Computed values

Crystal, Symmetry, Functional, Crystallographic density D_x [g cm⁻³], E_compound − E_competing phases [meV atom⁻¹], Crystal binding energy relative to isolated atoms [eV/atom], expt.
BN, "P-6m2, No. 187", r2SCAN meta-GGA, 2.22, -1241, 6.87, "BN (c-BN, F-43m): density = 3.487 g/cm³ (298 K); BN (cubic, F-43m): cohesive energy = 309 kcal/mol, or 6.7 eV per atom (four-coordinate structure)"